compound; space group; functional; remark; formation enthalpy [eV atom⁻¹]; experiment
orthorhombic Co3O4; Cmmm; r2SCAN+U; -; -1.15; Co3O4 (spinel, Fd-3m): formation enthalpy -216.3 kcal/mol (298 K)
B1 ZrN; -; r2SCAN meta-GGA; -; -1.94; formation enthalpy -365.3 kJ/mol (fcc metal lattice, 298 K)
orthorhombic TaSbO4; Pna21; r2SCAN+rVV10; -; -2.47; -
orthorhombic Rb2AgP; Cmcm; HSE06 hybrid DFT; -; -0.34; -
orthorhombic Sr2TaN3; Cmc21; r2SCAN meta-GGA; -; -1.36; -
triclinic Ta6NbSbN8O8; P1; revPBE; doubtful: it includes the strain energy of another functional's geometry; -1.49; -
orthorhombic YAuGa; Pnma; DFT (PBE); -; -0.84; -
BaMgF4; Cmc21; r2SCAN meta-GGA; -; -4.02; -
cubic Ca4Rh7As6; Im-3m; r2SCAN meta-GGA; -; -0.92; -
Cs2Pt3Po4; C2/m; r2SCAN+rVV10; -; -0.52; -
trigonal SrAg2Se2; P-3m1; r2SCAN+rVV10; -; -1.02; -
rhombohedral VCuBe4; R-3m; r2SCAN meta-GGA; -; -0.17; -
tetragonal Zr2AsP3; P4/nmm; r2SCAN meta-GGA; -; -1.02; -
monoclinic LiPb2InSe4; C2/m; r2SCAN+rVV10; -; -0.80; -
Ca3BN3; P4/mmm; HSE06 hybrid DFT; -; -1.08; -
monoclinic Tl2Ag2HfSe4; C2/m; r2SCAN+rVV10; -; -0.71; -
cubic K3SbS4; I-43m; r2SCAN+rVV10; -; -1.07; -
tetragonal RbAuI3; I4/mmm; HSEsol; -; -0.73; -
monoclinic SiB2O5; Cc; DFT (PBE); -; -2.51; -
hexagonal SrRu6P4; P-6m2; r2SCAN meta-GGA; -; -0.65; -
cubic MnNi2; Fd-3m; DFT (PBE); -; -0.02; -
K2ZnCl2F2; I4/mmm; r2SCAN meta-GGA; -; -2.40; -
SrPbZrTiO6; Pmm2; MACE-MPA-0 (machine-learned potential); -; -2.93; -
trigonal Pd3P2S8; P-3m1; HSE06 hybrid DFT; -; -0.45; -
tetragonal CsHg2InF6; I-4; r2SCAN+rVV10; -; -2.12; -
In3BP4; P-43m; DFT (PBEsol); -; -0.07; -
La3Sc2Ge3; P4/mmm; r2SCAN meta-GGA; -; -0.85; -
Y3PdGe2; Pnma; r2SCAN meta-GGA; -; -0.99; -
Rb2Sn2S3; I213; r2SCAN+rVV10; -; -0.91; -
LiMgCdIn; I-4m2; r2SCAN meta-GGA; -; -0.21; -
NaCl-type CdSe; -; MS2; doubtful: it includes the strain energy of another functional's geometry; -0.48; CdSe (P63mc): formation enthalpy -144.8 kJ/mol
monoclinic V6C5; C2/m; DFT (PBE); -; -0.57; -